Simulation summary

| compound | space group | functional | result |
|---|---|---|---|
| NaTl4O2I | No. 2 | r2SCAN+rVV10 | density 7.78 g/cm³; cohesive energy 3.01 eV/atom |
| monoclinic ScOF | No. 14 | r2SCAN, on the structure from HSE06 | electronic permittivity in r2SCAN 3.50 |